{"compound": "Ni4Cu7Zn", "space_group": "P-1", "method": "r2SCAN", "bare plasma frequency ωpl [eV]": 4.94, "root-mean-square Fermi velocity [×10⁵ m/s]": 4.26, "electrical resistivity times electron MFP [×10⁻¹⁶ Ω m²]": 9.16, "minimum plasma frequency [eV]": 4.77, "plasma frequency along the direction where it is highest [eV]": 5.16, "ρ × λ (best axis) [×10⁻¹⁶ Ω m²]": 8.46}